Computed values

r2SCAN run on alpha-LiAlSiO4 (R3) finished: volume of the conventional unit cell (hexagonal axes) = 1412 Å³, number of formula units Z = 18, volume per atom = 11.21 Å³
HSE06 run on gamma-copper monobromide (F-43m) finished: cell volume = 188.5 Å³, number of atoms in the cell = 8
r2SCAN run on hexagonal Hf5Sn2N4 (P63/mmc) finished: cell volume (Z = 2) = 323.8 Å³
r2SCAN run on Fe5ZrO8 (R3m) finished: unit cell volume (hexagonal axes, 42 atoms) = 465.4 Å³
SevenNet-l3i5 (machine-learned potential) run on orthorhombic Ti3CoSi2 (Pnnm) finished: cell volume V = 171.7 Å³, number of formula units Z = 2, volume per atom = 14.30 Å³
r2SCAN run on orthorhombic iron diboride (FeB2) (Pnma) finished: unit cell volume = 84.96 Å³, number of formula units Z = 4, volume per atom = 7.080 Å³
PBEsol run on orthorhombic Mg4In3 (Immm) finished: cell volume V (14 atoms) = 314.1 Å³
r2SCAN run on monoclinic Rb3PaO4 (P2/c) finished: cell volume V = 327.5 Å³, number of formula units Z = 2
MACE-MPA-0 (machine-learned potential) run on wurtzite cadmium(II) telluride (P63mc) finished: unit cell volume (4 atoms) = 147.4 Å³, volume per atom = 36.86 Å³
Stillinger-Weber (force field) run on tetragonal ordered CdS0.5Se0.5 (P-4m2) finished: volume of the unit cell (4 atoms) = 104.9 Å³
optB88-vdW run on orthorhombic Gd4GaSbS9 (Aea2) finished: volume of the unit cell = 2702 Å³, number of atoms in the cell = 120, volume per atom = 22.52 Å³
PBEsol run on Hf4PtZn (C2/m) finished: cell volume = 227.9 Å³, number of atoms in the cell = 12